Calculations on HfMo2Si6 in No. 21 with GGA-PBEsol yield a conventional cell volume of 252.4 Å³, a number of formula units Z of 2 and a volume per atom of 14.02 Å³.

Calculations on HfWAs4 in Cm with r²SCAN+rVV10 yield a conventional cell volume (12 atoms) of 217.6 Å³ and a volume per atom of 18.13 Å³.

Calculations on V3Te4 in No. 176 with GGA-PBEsol yield a conventional cell volume (Z = 2) of 312.0 Å³.

Calculations on AgCuHgSiSe4 in No. 82 with SCAN0 yield a conventional cell volume (16 atoms) of 379.0 Å³ and a volume per atom of 23.69 Å³.

With SevenNet-0 (machine-learned potential), we obtain for RuNi3Ag3Al in No. 160 a conventional cell volume (hexagonal axes, 24 atoms) of 340.7 Å³.

Calculations on HfVTi2O8 in No. 89 with GGA-PBEsol yield a conventional cell volume of 116.1 Å³ and a number of atoms in the cell of 12.

With PET-OMAD-S+D3(BJ) (machine-learned potential), we obtain for zinc selenide in No. 129 a conventional cell volume (4 atoms) of 79.57 Å³.

With r²SCAN, we obtain for WFeRhIr in No. 119 a conventional cell volume (Z = 2) of 111.4 Å³ and a volume per atom of 13.92 Å³.

With r²SCAN+D3(BJ), we obtain for Sn5S6Se4 in No. 12 a conventional cell volume of 731.5 Å³ and a number of formula units Z of 2.

Calculations on Nb4W2Mo3 in No. 164 with GGA-PBEsol yield a conventional cell volume (Z = 1) of 146.5 Å³.

Calculations on Bi2Se2Te in No. 12 with r²SCAN+D3(BJ) yield a conventional cell volume of 309.1 Å³, a number of formula units Z of 2 and a volume per atom of 30.91 Å³.

Calculations on HfSi3 in I4/mmm with r²SCAN yield a conventional cell volume (16 atoms) of 279.5 Å³.

With PBEsol+U, we obtain for BaTiSe3 in P3m1 a conventional cell volume of 131.9 Å³ and a number of atoms in the cell of 5.

With LAK, we obtain for PbSiGe2 in No. 25 a conventional cell volume of 111.2 Å³, a number of atoms in the cell of 4 and a volume per atom of 27.81 Å³.

With r²SCAN, we obtain for Cr2Fe4AlGa in No. 115 a conventional cell volume (8 atoms) of 101.0 Å³.

With r²SCAN, we obtain for Rh3AlBi2 in P63/mcm a conventional cell volume of 241.0 Å³ and a number of formula units Z of 2.